DFT results

formula, space group, case, functional, result
rhombohedral RuCo₃Ni₃, No. 160, +2.25% (0001) biaxial strain, r2SCAN+rVV10, magnetic moment 1.25 μB/atom
orthorhombic BeGeAsP, No. 24, -, GW (G0W0 from r2SCAN), calculated direct band gap 1.94 eV; quasiparticle weight at the valence band maximum 0.78; renormalisation factor Z at the conduction-band minimum 0.79; calculated band gap including spin-orbit coupling 1.56 eV; calculated minimum direct band gap with spin-orbit coupling 1.88 eV
ZrPdIn5, P4/mmm, -, PET-MAD-S 1.6 (machine-learned potential), lowest optical-branch frequency at the BZ center (negative for an imaginary mode) 71.49 cm-1
orthorhombic YMgAlB₆, No. 51, -, r2SCAN, cell volume per atom 9.9 Å^3/atom